First-principles data

CHGNet 0.3.0 (machine-learned potential) gives CsRb3Cl4 (space group Pm-3m) a unit cell volume of 314.5 Å³ and a number of formula units Z of 1.

HSE06 gives Y2Ni4Si2AsP (space group Amm2) a unit cell volume of 293.8 Å³ and a number of formula units Z of 2.

PBEsol gives Mg2HfB6 (space group Cmmm) a unit cell volume (Z = 2) of 171.9 Å³.

MACE-MPA-0 (machine-learned potential) gives InCrO3 (space group Pna2_1) a unit cell volume of 222.3 Å³, a number of formula units Z of 4 and a volume per atom of 11.12 Å³.

PBE0 predicts that NaAg7Au8F32 (space group I422) has a unit cell volume of 1498 Å³ and a number of formula units Z of 2.

rVV10 gives SnZr2S3Se3 (space group P3m1) a unit cell volume (Z = 1) of 223.7 Å³.

r²SCAN+U predicts that Cu3Sc2IrO6 (space group C2/m) has a unit cell volume (24 atoms) of 295.9 Å³.

PBE+D3(BJ) gives Sb4SSe2Te3 (space group Cm) a unit cell volume of 566.3 Å³ and a number of formula units Z of 2.

PET-OMat-S (machine-learned potential) predicts that PtPdNi2Si2 (space group P3m1) has a unit cell volume of 80.68 Å³ and a number of atoms in the cell of 6.

GFN1-xTB (tight binding) predicts that CdPb4Se5 (space group I4/mmm) has a unit cell volume (Z = 2) of 519.2 Å³ and a volume per atom of 25.96 Å³.

PBEsol predicts that LaPrHo2Sb2Se2 (space group I4/mmm) has a unit cell volume of 443.2 Å³, a number of atoms in the cell of 16 and a volume per atom of 27.70 Å³.

r2SCAN predicts that Zr3Mn2Pt (space group P4/mmm) has a unit cell volume (Z = 1) of 111.9 Å³.

r2SCAN predicts that YTh3In2 (space group Fmm2) has a unit cell volume (24 atoms) of 731.8 Å³.

PBEsol predicts that SrCaCoMoO6 (space group I-4) has a unit cell volume of 231.6 Å³ and a number of atoms in the cell of 20.

HSE06+D3 predicts that BiCuS2 (space group Pnma) has a unit cell volume of 334.2 Å³ and a number of atoms in the cell of 16.

MS-B86bl gives MgSiBi2 (space group P4/mmm) a unit cell volume (Z = 1) of 99.67 Å³ and a volume per atom of 24.92 Å³.

PBEsol predicts that ZnGa2PoTe3 (space group Cm) has a unit cell volume of 422.6 Å³ and a number of formula units Z of 2.

r²SCAN+rVV10 predicts that Bi2SnTe5 (space group P4/mmm) has a unit cell volume of 251.3 Å³ and a number of atoms in the cell of 8.

r2SCAN gives MnIn (space group P4/mmm) a unit cell volume of 37.13 Å³ and a number of formula units Z of 1.

r²SCAN+rVV10 predicts that TlU2Se6 (space group Immm) has a unit cell volume (18 atoms) of 487.3 Å³ and a volume per atom of 27.07 Å³.

r2SCAN predicts that warwickite MgScO(BO3) has a unit cell volume (28 atoms) of 285.9 Å³ and a volume per atom of 10.21 Å³.

PBEsol gives NbTiW4CN5 (space group Pm) a unit cell volume (Z = 1) of 120.6 Å³ and a volume per atom of 10.05 Å³.

r2SCAN predicts that Ti4MnSb2 (space group I4/mcm) has a unit cell volume (28 atoms) of 534.8 Å³ and a volume per atom of 19.10 Å³.

PBEsol+D3(BJ) gives CdPbS2 (space group P4/mmm) a unit cell volume (4 atoms) of 87.32 Å³.